DFT results

As measured, CaC2 (C11, I4/mmm) has a formation enthalpy of -59.8 kJ/mol (298 K). r²SCAN predicts that calcium acetylide-III has a formation energy per atom of -0.1 eV atom⁻¹.
HSE12s gives the (1 1 0) facet of SrCaHgAs2 in Cmc2_1 (12.7 Å thick layer) (remark: doubtful: it includes the strain energy of another functional's geometry) a specific surface energy of 0.9 J m-2.
r²SCAN gives ordered Ni3Ge0.5Si0.5 in P4/mmm a volume-normalized absorption cross section of a small nanosphere in water (400–700 nm) of 16 μm²/μm³ and a volume-normalized absorption cross section of a small nanosphere in water (700–1350 nm) of 2.2 μm²/μm³.
HSE gives Ta4IrZn3 in Pmmm a volume per atom of 16 A^3/atom.